Simulation summary

According to DFT (r2SCAN), 4H-SiC covered by Sc₂Si₂O₇ (remark: a learned potential made the glass) has a density ρ of the insulating film of 2.704 g cm⁻³ and an optical dielectric constant of the insulator of 2.813.
According to DFT (r2SCAN), amorphous P0.7Sc0.3O2.2 on GaN (remark: a learned potential made the glass) has a density ρ of the insulating film of 2.296 g cm⁻³ and an optical dielectric constant of the insulator of 2.339.